1. glassy (SiO2)0.62(Al2O3)0.087(MgO)0.174(SrO)0.12: r²SCAN+rVV10 (remark: a learned potential made the glass) electronic dielectric constant εel 2.45, static dielectric constant (electronic + ionic) 6.44
2. amorphous Si48Y45Ti7 oxynitride with 15% N: r2SCAN (remark: a learned potential made the glass) ΔE_form -3.040 eV per atom
3. Ir2P/AlP (001) Schottky contact: r2SCAN interfacial energy 0.65 J m⁻²
4. C16H4F10N4 (P-1): r²SCAN+rVV10 2p orbital population per C atom (occupied states) 2.3, occupied C 2p band centre relative to the VBM -5.41 eV, 1s orbital population per H atom (occupied states) 0.7, occupied H 1s band centre relative to the VBM -5.35 eV, 2p orbital population per N atom (occupied states) 3.5, occupied N 2p band centre relative to the VBM -3.27 eV
5. Y2OsGa3 (P6_3/mmc, #194), double counting: fixed, bands: pbesol, kelvin: 600: PBEsol+DMFT at 600 K with a fixed double counting, paramagnetic energy gap from paramagnetic DMFT 0.0 eV, correlation-induced mass enhancement calculated with DMFT 1.03, γ per formula unit (DMFT) 6.4 mJ/(mol K²), DMFT long-time local moment along one axis in the paramagnetic state, maximum over sites 0.07 μ_B, maximum DMFT instantaneous local moment √⟨m_z²⟩ 1.52 μ_B
6. MoMn2P12 (C2/c, #15), at 300 K: r2SCAN lattice thermal conductivity along the a axis within a single 100 nm grain 15 W/(m K), intragrain lattice thermal conductivity along b for a grain size of 100 nm 16 W/(m K), c-axis lattice thermal conductivity of a single 100 nm grain 13 W/(m K)
7. Nd2Co3Al9 (Cmcm, #63), neutral cobalt vacancy (V_{Co}), site 8e at 0.33 0 0, Co-rich: r2SCAN E_f 2.2 eV
8. Ag2OF2 (C2/m): r²SCAN with spin–orbit coupling anisotropy constant K 0.11 MJ/m³, magnetocrystalline anisotropy (MCA) 0.051 meV per magnetic atom
9. ScPtZn2 (Pmmn), (021) surface, ending in PtZn over ScZn: r2SCAN outward shift δz of outer Zn atoms with respect to mid-slab 0.02 angstrom, outward shift δz of outer Pt atoms with respect to mid-slab -0.14 angstrom
10. nickel ditelluride (NiTe2) (Pnma, #62): r2SCAN crystal density 7.60 g/cc, energy relative to competing phases 27 meV atom⁻¹, cohesive energy Ec 3.26 eV per atom, D(EF) 0.50 per eV per atom; vs experiment: NiTe2 (CdI2 type, P-3m1): density 7.74 g/cm³ (X-ray density, X-ray powder diffraction)
11. cupric molybdate (CuMoO4) (P-1, #2): r2SCAN relative change in magnetic moment per unit volumetric strain, (dM/M)/(dV/V) -0.04, bulk modulus 51.6 GPa; vs experiment: CuMoO4 (γ, P-1): bulk modulus 62 GPa (second-order Birch-Murnaghan fit, B' fixed at 4, high-pressure powder XRD)
12. Ba3Sn2Ge4 (C2/m, #12): r2SCAN bare plasma frequency ωpl 1.11 eV, root mean square (RMS) electron velocity on the Fermi surface 4.72 ×10⁵ m/s, ρ·λ 207 ×10⁻¹⁶ Ω m², minimum plasma frequency 0.67 eV, highest plasma frequency ωp in any direction 1.46 eV, resistivity–mean free path product along the best axis 131 ×10⁻¹⁶ Ω m²
13. Ba3PdAg (Cmcm): r2SCAN spectral extent of optical hyperbolicity 0.00 eV, mean ε2 over 800–2500 nm (interband only, no Drude term) 25
14. Ti2Ge (Pnma, #62): r2SCAN mean atoms-in-molecules (AIM) charge on Ti 0.87 e, mean atoms-in-molecules (AIM) charge on Ge -1.74 e
15. CaMg2Sb2 (P-3m1, #164), at 600 K: r²SCAN+rVV10 upper cut-off frequency enclosing 50% of the integrated spectral thermal conductivity κ(ω) 48 cm⁻¹, upper cut-off frequency enclosing 90% of the integrated spectral thermal conductivity κ(ω) 99 cm⁻¹
16. MnSc2N3 (C2/m): r2SCAN atomic volume 11 A^3/atom
17. Ti2TaZn (P4/mmm, #123): r2SCAN mean atoms-in-molecules (AIM) charge on Ti 0.90 e, mean atoms-in-molecules (AIM) charge on Ta -0.61 e, mean atoms-in-molecules (AIM) charge on Zn -1.18 e
18. SrLaAl (Cmcm, #63): r2SCAN elastic constant C11 44.7 GPa, elastic constant C12 13.4 GPa, elastic constant C13 15.8 GPa, elastic constant C22 30.3 GPa, elastic constant C23 11.8 GPa, elastic constant C33 59.4 GPa
19. ScAlN2 (P-4m2), -2% biaxial strain in the (001) plane: PET-OMat-S+D3(BJ) (machine-learned potential) E(ε) − E(0) 6.477 meV atom⁻¹, mean in-plane stress (negative in compression) -4.361 GPa
20. Lu2Zr11C12 (P-3): r2SCAN shear modulus 151 GPa, E 360 GPa
21. C14H10N2NiO4S4 (P-1, #2): r²SCAN+rVV10 elastic constant C11 41.2 GPa, elastic constant C12 18.2 GPa, elastic constant C13 37.1 GPa, elastic constant C22 20.4 GPa, elastic constant C23 21.8 GPa, elastic constant C33 71.4 GPa
22. ZrNi6Ga6 (Immm): r2SCAN (remark: metallic, and in good metals electrons carry most of the heat) K/G 2.05, P-wave velocity VP 5.63 km/s, shear wave velocity 3.06 km/s, average elastic wave velocity vm 3.42 km/s, TD 432 K, minimum lattice thermal conductivity 1.2 W/(m K)
23. Sr5P4 (Cmce, #64): HSE06 theoretical band gap 1.5 eV
24. Ra2AcBiO6 (R-3): r2SCAN energy above the ground-state hull 0.0 meV atom⁻¹, cohesive energy Ec 5.08 eV per atom, crystal density 8.95 g/cc, heat of formation with spin-orbit effects included -2.459 eV per atom